At the SevenNet-0 (machine-learned potential) level, NbRu3 (space group Pmm2, No. 25) shows a ΔHf of -0.07 eV/atom.